Calculated properties

Rh2CuZn (C2/m) by r2SCAN => plasma frequency 5.83 eV, rms Fermi velocity 4.52 ×10⁵ m/s, resistivity times mean free path 7.65 ×10⁻¹⁶ Ω m², lowest plasma frequency 4.14 eV, highest plasma frequency 6.69 eV, resistivity times mean free path along best axis 6.28 ×10⁻¹⁶ Ω m²
Ca2 Na2 O10 Ta3 (I4/mmm, #139) by r2SCAN => plasma frequency 2.54 eV, rms Fermi velocity 6.37 ×10⁵ m/s, resistivity times mean free path 50.0 ×10⁻¹⁶ Ω m², lowest plasma frequency 0.05 eV, highest plasma frequency 3.11 eV, resistivity times mean free path along best axis 33.4 ×10⁻¹⁶ Ω m²
F8 Hg2 Na3 (C2/m, #12) by r2SCAN => plasma frequency 0.97 eV, rms Fermi velocity 1.11 ×10⁵ m/s, resistivity times mean free path 61.8 ×10⁻¹⁶ Ω m², lowest plasma frequency 0.30 eV, highest plasma frequency 1.39 eV, resistivity times mean free path along best axis 31.5 ×10⁻¹⁶ Ω m²
As1 Fe1 Zr1 (I4/mmm, #139) by r2SCAN => plasma frequency 3.36 eV, rms Fermi velocity 4.32 ×10⁵ m/s, resistivity times mean free path 19.8 ×10⁻¹⁶ Ω m², lowest plasma frequency 3.10 eV, highest plasma frequency 3.48 eV, resistivity times mean free path along best axis 18.9 ×10⁻¹⁶ Ω m²
Co1 Fe1 Rh2 (I-4m2, #119) by r2SCAN => plasma frequency 4.61 eV, rms Fermi velocity 3.89 ×10⁵ m/s, resistivity times mean free path 10.8 ×10⁻¹⁶ Ω m², lowest plasma frequency 4.44 eV, highest plasma frequency 4.69 eV, resistivity times mean free path along best axis 10.4 ×10⁻¹⁶ Ω m²
Sn5 Y2 (Pmmn, #59) by r2SCAN => plasma frequency 4.52 eV, rms Fermi velocity 7.35 ×10⁵ m/s, resistivity times mean free path 19.2 ×10⁻¹⁶ Ω m², lowest plasma frequency 2.38 eV, highest plasma frequency 5.63 eV, resistivity times mean free path along best axis 12.7 ×10⁻¹⁶ Ω m²
Ag14 In1 Mg1 (Amm2, #38) by r2SCAN => plasma frequency 6.92 eV, rms Fermi velocity 10.6 ×10⁵ m/s, resistivity times mean free path 11.9 ×10⁻¹⁶ Ω m², lowest plasma frequency 6.73 eV, highest plasma frequency 7.05 eV, resistivity times mean free path along best axis 11.7 ×10⁻¹⁶ Ω m²
Ga1 Ir1 Nb1 Rh1 (I-4m2, #119) by r2SCAN => plasma frequency 2.87 eV, rms Fermi velocity 4.11 ×10⁵ m/s, resistivity times mean free path 28.5 ×10⁻¹⁶ Ω m², lowest plasma frequency 2.04 eV, highest plasma frequency 4.04 eV, resistivity times mean free path along best axis 15.9 ×10⁻¹⁶ Ω m²